(210) orthorhombic TaFeP surface (Pnma) | RPBE (remark: on (210), next to Fe and Ta) | RPBE activation energy for N₂ dissociation from the gas phase 0.96 eV | activation barrier E_a for N₂(ads) dissociation calculated with the RPBE functional 1.45 eV | RPBE transition-state energy for N₂ dissociation 0.96 eV | dissociative chemisorption energy of N₂ with fragments on neighbouring sites at the RPBE level 0.56 eV